Simulation summary

According to r2SCAN, Sc2ZrAg6 [C2/m] has a resistivity times mean free path along worst axis of 41.8 ×10⁻¹⁶ Ω m².
According to r2SCAN, strontium stannate (SrSnO3) [R-3] has a hole mass (in the ab plane) of 2.7 m_e and a hole mass (along c) of 3.7 m_e.
At the r²SCAN+rVV10 with HSE06 band edges level, a N-on-Se substitution (N_Se) in Cd5SeS4 [R3m] (in the growth limit that most favours this defect) (remark: further charges may be stable) shows a formation energy with Fermi level in mid gap of 2.72 eV.
At the r²SCAN+rVV10 level, Sn(100) on BaO(001) (rock salt structure) (remark: this method failed a lab check: a work of adhesion's change between two substrates) shows a work of separation of 0.67 J/m², a work of adhesion (at most twice the metal's surface energy) of 0.67 J/m² and a contact angle of 83 degrees.
According to r2SCAN, La2YbSi2 [P4/mbm] has a nearest neighbours (Si–Si) of 2.42 Å, a nearest neighbours (Yb–Si) of 3.13 Å and a nearest neighbours (La–Si) of 3.23 Å.
According to HSE06, FeRh2Se4 [C2/m] has an electron mass in the lightest direction of 0.22 m_e, an electron mass in the heaviest direction of 0.73 m_e, an electron density of states mass of 0.90 m_e, an effective density of conduction states at 300 K of 2.1e+19 per cm³, a hole mass of 0.77 m_e and a hole mass in the lightest direction of 0.47 m_e.
At the HSE06 level, C on O's site in PtP2O6 [Pmna] (site 4g at 0.25 0.35 0.25) (remark: further charges may be stable) shows a transition level above valence band (0/-1) of 2.04 eV, a transition level below conduction band (0/-1) of 2.35 eV, a transition level above valence band (-1/-2) of 3.77 eV and a transition level below conduction band (-1/-2) of 0.62 eV.
According to r²SCAN+rVV10, the fcc Al(110)/chalcopyrite ZnSnSb2(110) interface, fit 3 has a shortest distance across of 2.59 Å and an interface dipole of -0.551 eV.